Formula	Space group	Method	Remark	Result
SrAu2ZnGa	I-4m2	DFT-r2SCAN	-	cell volume V 215.4 Å³; number of formula units Z 2
PtTi15O32	I-4m2	r2SCAN+U	-	unit cell volume 1106 Å³; number of atoms in the cell 96
MgCdHg3Se5	R3m	DFT-PBEsol	-	conventional cell volume (hexagonal axes) 844.7 Å³; number of formula units Z 3
PdBe2	Fd-3m	DFT-PBEsol	-	unit-cell volume (Z = 8) 236.4 Å³
AgIn2BiI6	R3	DFT-HSE06	-	unit cell volume (hexagonal axes) 1273 Å³; number of formula units Z 3; volume per atom 42.44 Å³
Hf3Ga2	P4/mbm	DFT-PBEsol	-	unit cell volume (Z = 2) 188.5 Å³
CaCl2-type RuO2	Pnnm	TM	-	unit-cell volume (Z = 2) 63.42 Å³
Cs4Ge(P2Se6)2	Pca21	r2SCAN+rVV10	-	volume of the unit cell (Z = 4) 2663 Å³
Ba3AsSb	Pm-3m	SevenNet-0 (machine-learned potential)	-	unit-cell volume 244.3 Å³; number of atoms in the cell 5
CrC2	P6/mmm	OFR2	not the ground state	unit cell volume (Z = 1) 23.85 Å³
AlB5N6	P-62m	GFN1-xTB (tight binding)	-	unit-cell volume (Z = 1) 122.8 Å³; volume per atom 10.23 Å³
Ti2TaSi6	C222	HSE03	-	volume of the conventional unit cell 253.5 Å³; number of formula units Z 2
ilmenite-type MgSnO3	R-3	MACE-MPA-0 (machine-learned potential)	-	cell volume (hexagonal axes) 351.0 Å³; number of atoms in the cell 30
MgO (magnesium oxide)	-	r2SCANh	-	cell volume V (Z = 4) 73.68 Å³
B4N3P	Pm	DFT-PBEsol	-	conventional cell volume 58.07 Å³; number of atoms in the cell 8
Li2Pt(OH)6 (lithium hexahydroxoplatinate(IV))	R-3	r2SCAN+rVV10	-	volume of the conventional unit cell (hexagonal axes) 336.6 Å³; number of atoms in the cell 45
Hg3Mg6Se4S2Te3	Cm	DFT-HSE06	-	cell volume 1025 Å³; number of formula units Z 2
CaPuTe2	P-3m1	r2SCAN+rVV10	-	cell volume V (12 atoms) 380.3 Å³
ZnCd2S3	Cmc21	r2SCAN+D3(BJ)	-	volume of the conventional unit cell (Z = 4) 549.9 Å³
ZrWN2	P-6m2	PET-OMat-S (machine-learned potential)	-	volume of the conventional unit cell 51.41 Å³; number of atoms in the cell 4
AlFBrI	R3m	HSE06+D3	-	unit cell volume (hexagonal axes) 263.1 Å³; number of atoms in the cell 12
MnPtO3	R-3	MACE-MPA-0 (machine-learned potential)	-	unit cell volume (hexagonal axes, Z = 6) 355.7 Å³
RbMnVI6	C2	r2SCAN+U+rVV10	-	volume of the unit cell (Z = 2) 739.4 Å³
Ti2Nb3Ru5	P4/mmm	DFT-r2SCAN	-	cell volume V (10 atoms) 152.0 Å³
ZnO (zinc oxide)	F-43m	DFT-PBEsol	-	volume of the conventional unit cell 94.27 Å³; number of atoms in the cell 8
Sc2Zr5GeSe14	P-1	DFT-r2SCAN	-	unit cell volume (22 atoms) 583.7 Å³
YAl3N4	I-42m	r2SCAN+rVV10	-	unit-cell volume 192.0 Å³; number of formula units Z 2
SrFe(TeO3)2	C2/c	r2SCAN+U	-	volume of the conventional unit cell 732.8 Å³; number of formula units Z 4; volume per atom 18.32 Å³
LuGaO3	R-3	DFT-r2SCAN	-	cell volume V (hexagonal axes) 345.3 Å³; number of atoms in the cell 30
Cu2ScAlO4	P-3m1	SevenNet-l3i5 (machine-learned potential)	-	unit cell volume 92.98 Å³; number of formula units Z 1
vacancy-ordered double perovskite Cs2PbCl6	Fm-3m	DFT-r2SCAN	-	cell volume 1173 Å³; number of atoms in the cell 36; volume per atom 32.57 Å³
KTl2Np3S8	R3m	r2SCAN+rVV10	-	unit cell volume (hexagonal axes, 42 atoms) 1272 Å³